DFT (r2SCAN) predicts that NiGaF$_{6}$ in R$\bar{3}$, rhombohedral has an average volume per atom of 11.4 Å3/atom.

DFT (r2SCAN) predicts that the (0001) surface of Nb2RhAl3 in P63/mmc (ending in half a plane of Al over Nb) has a directionally averaged tensile surface stress of 2.6 N/m.

DFT (r2SCAN) gives MgSiTeO$_{6}$ in P$\bar{3}$1c, trigonal (for T = 600 K) a lattice contribution to the thermal conductivity of 7.1 W m-1 K-1, a phonon thermal conductivity of the isotopically pure crystal of 7.2 W m-1 K-1, a phonon thermal conductivity κ$_{ph}$ in grains of size 100 nm of 5.4 W m-1 K-1, a lattice thermal diffusivity α$_{L}$ of 2.0 mm²/s, a C$_{V}$/V of 3.59 MJ/(m³ K) and an anharmonic linewidth/frequency (heat-capacity-weighted, %) of 2.3.

DFT (r2SCAN) gives Pd$_{2}$RhTe$_{2}$ in Ibam, orthorhombic an electronic DOS at the Fermi energy of 0.33 per eV per atom.

DFT (r2SCAN) predicts that Li$_{5}$Ti$_{10}$B$_{24}$ in P2/m, monoclinic has a ρ$_{calc}$ of 3.31 g/cm³, a cohesive energy per atom of 6.11 eV/atom and a DOS(E$_{F}$) of 0.128 per eV per atom.

r2SCAN+rVV10 with HSE06 band edges predicts that 1L-GaTe/1L-W$_{0.25}$Mo$_{0.75}$S$_{2}$ has a conduction band discontinuity ΔE$_{c}$ (positive if higher in GaTe) of 0.542 eV.

r2SCAN+rVV10 and r2SCAN gives BaCaZnAs2 in Cmc21 a Raman shift of the strongest line of 65 cm^-1, an area percentage of the strongest Raman peak of 14, a scattering efficiency of the strongest Raman-active phonon of 920 ×10⁻⁹ per cm per sr, a total Raman scattering efficiency of 6400 ×10⁻⁹ per cm per sr and an average electronic dielectric constant of 9.62.

DFT (r2SCAN) gives a statistically disordered mixed crystal of Zn$_{0.25}$Be$_{0.75}$SiN$_{2}$ in Pna2$_{1}$, orthorhombic a formation energy from the elements of -1.26 eV/atom.

DFT (r2SCAN) predicts that CuInSn2 in P4/mmm has an electronic DOS in a window of about ±0.4 eV centered on the Fermi energy of 0.388 states/eV per atom.

DFT (r2SCAN) predicts that SrNi$_{3}$B in Imma, orthorhombic has a minimum nickel–boron bond distance d$_{min}$ of 2.00 Å and a minimum strontium–boron bond distance d$_{min}$ of 2.98 Å.

r2SCAN+rVV10 gives BaLu2Te4 in Pnma an electric field gradient V$_{zz}$ at Ba of 1.65 ×10²¹ V/m², an asymmetry parameter of the electric field gradient at Ba of 0.29, a Ba quadrupolar coupling constant C$_{Q}$ (absolute value) of 9.41 MHz and a highest ν$_{NQR}$(Ba) of 4.77 MHz.

DFT (r2SCAN) gives CaYO$_{2}$(O$_{2}$) in Cm, monoclinic a ratio of bulk modulus to shear modulus of 3.56, a longitudinal elastic wave velocity (v$_{l}$) of 5.56 km/s, a shear wave velocity of 2.52 km/s, a mean acoustic wave velocity of 2.84 km/s, a θ$_{D}$ of 351 K and a minimum lattice thermal conductivity of 1.0 W m-1 K-1.

DFT (r2SCAN) gives the (100) face of NaSr$_{3}$Sb$_{2}$H in Immm, orthorhombic (11.8 Å thick film) a surface energy γ of 0.94 J m⁻².

CHGNet 0.3.0 (machine-learned potential) gives ludlamite H$_{8}$Fe$_{3}$P$_{2}$O$_{12}$ (remark: without LO-TO splitting) an ω$_{max}$(Γ) of 3032 cm^-1.

r2SCAN with HSE06 band edges predicts that a Cl$_{O}$ center in Li$_{7}$TaO$_{6}$ in R3, rhombohedral (crystallographic site 9b, atomic coordinates (0.06, 0.35, 0.93)) (remark: further charges may be stable) has a ZPL energy for hole capture by the 0 charge state of 5.20 eV, a relaxation energy E$_{rel}$ (hole capture, initial charge 0) of 1.14 eV, an average phonon energy ⟨ħω⟩ for hole trapping at a defect of charge 0 of 83 meV, a lower bound on the Huang–Rhys factor S for hole capture in charge state 0 of 13.7 and a photoluminescence peak energy for radiative recombination of a valence-band hole with the defect in charge state 0 of 4.07 eV.

DFT (r2SCAN) predicts that Y$_{2}$Pd$_{5}$Cu$_{5}$ in Pmmm, orthorhombic has a shear modulus of 54 GPa and an elastic modulus of 144 GPa.

DFT (r2SCAN) predicts that Hg$_{4}$InBr in P$\bar{1}$, triclinic has an occupied Br 4p band center relative to the Fermi level of -3.57 eV.

DFT (r2SCAN) gives a Bi$_{V}$ center in lutetium orthovanadate (LuVO$_{4}$) in C2/c, monoclinic (on 1 of 4 sublattice sites) (remark: doubtful) a substitution energy E$_{sub}$ of 6.91 eV.

hybrid DFT (HSE06) predicts that CrI$_{2}$·2H$_{2}$O in C2/m, monoclinic has a calculated band gap of 2.43 eV.

r2SCAN+rVV10 with HSE06 band edges predicts that monoclinic TaSb$_{2}$ (001)/cubic SrTiO$_{3}$ (100) (remark: this method failed a lab check: a barrier's change between two metals on one substrate) has an electron injection barrier of 0.12 eV and a hole injection barrier of 3.21 eV.

r2SCAN+rVV10 gives C$_{36}$H$_{36}$N$_{2}$O$_{3}$Zn in C2, monoclinic an energy above hull (E$_{hull}$) of 146 meV atom⁻¹, a cohesive energy per atom of 5.02 eV/atom and a ρ$_{calc}$ of 1.38 g/cm³.

DFT (r2SCAN) gives MgZrZnAl in Pmmm, orthorhombic a Zr quadrupolar coupling constant C$_{Q}$ (absolute value) of 10.8 MHz, a highest ν$_{NQR}$(Zr) of 3.06 MHz, an electric field gradient V$_{zz}$ at Zn of 4.95 ×10²¹ V/m², an asymmetry parameter of the electric field gradient at Zn of 0.28, a Zn quadrupolar coupling constant C$_{Q}$ (absolute value) of 14.6 MHz and a highest ν$_{NQR}$(Zn) of 4.31 MHz.

r2SCAN+D3(BJ) predicts that C$_{4}$H$_{12}$Br$_{4}$FeP in F$\bar{4}$3m, cubic has an a-axis lattice constant of 11.00 Å, a ρ$_{calc}$ of 2.330 g/cm³, a mean nearest-neighbour distance of 1.407 Å, a distance from carbon to the closest atom in its first coordination shell of 1.090 Å and a longest C–X distance (X = first-shell neighbor) of 1.090 Å.

DFT (r2SCAN) predicts that Ba$_{8}$RhPt$_{2}$In in P2/m, monoclinic has an electric field gradient V$_{zz}$ at Rh of -2.11 ×10²¹ V/m², an asymmetry parameter of the electric field gradient at Rh of 0.91, an electric field gradient V$_{zz}$ at In of 7.26 ×10²¹ V/m², an asymmetry parameter of the electric field gradient at In of 0.77, an In quadrupolar coupling constant C$_{Q}$ (absolute value) of 135 MHz and a highest ν$_{NQR}$(In) of 21.5 MHz.

PBEsol+DMFT gives FeRh$_{2}$Al$_{4}$ in I4/mmm, tetragonal a highest long-lived on-site d-electron moment in the paramagnetic (PM) phase of 0.229 Bohr magnetons, a largest instantaneous d-shell moment m$_{inst}$ of 1.680 Bohr magnetons and an effective mass enhancement of 1.193.

DFT (r2SCAN) predicts that BaSrC$_{3}$ in P$\bar{1}$, triclinic has a total magnetic moment per atom of 0.00 μB per atom.

DFT (r2SCAN) predicts that the (11$\bar{2}$0) face of V$_{2}$SnO$_{6}$ in P$\bar{3}$1m, trigonal (7.3 Å thick film) has an E$_{vac}$ − E$_{CBM}$ of 5.43 eV.

r2SCAN shifted to the HSE06 gap predicts that Na$_{3}$Sr$_{2}$TcO$_{6}$ in C2/m, monoclinic has a calculated absorption onset energy minus bandgap of 0.03 eV, a threshold energy for direct absorption of 10 per micrometer of 1.93 eV and an ideal solar cell efficiency for a 0.5 μm thick absorber with direct absorption only of 8.0 %.

DFT (r2SCAN) gives AuAlS2 in P63/mmc a r.m.s. amplitude of thermal vibration of Au along the c-axis at T = 298 K of 0.072 Å, a root-mean-square displacement of gold perpendicular to the c axis at 298 K of 0.142 Å, a r.m.s. amplitude of thermal vibration of Al along the c-axis at T = 298 K of 0.090 Å, a root-mean-square displacement of aluminum perpendicular to the c axis at 298 K of 0.085 Å, a r.m.s. amplitude of thermal vibration of S along the c-axis at T = 298 K of 0.070 Å and a root-mean-square displacement of sulfur perpendicular to the c axis at 298 K of 0.086 Å.

r2SCAN+rVV10 predicts that Re$_{2}$Se$_{3}$S in P$\bar{1}$, triclinic has a minimum rhenium–sulfur bond distance d$_{min}$ of 2.34 Å and a minimum rhenium–selenium bond distance d$_{min}$ of 2.42 Å.

r2SCAN+U predicts that BeCo$_{2}$O$_{4}$ in Fd$\bar{3}$m, cubic has a ρ$_{calc}$ of 5.60 g/cm³.

MACE-MPA-0 (machine-learned potential) gives BaMgO$_{4}$ in C2, monoclinic a shear modulus (VRH average) of 29.77 GPa, a modulus of elasticity (Hill average) of 79.70 GPa, a maximum zone-centre vibrational frequency of the computational cell of 842.9 cm^-1, a Hill-averaged Poisson ratio of 0.339, a polycrystalline longitudinal sound velocity of 5.261 km/s and a S-wave velocity of the polycrystalline material of 2.599 km/s.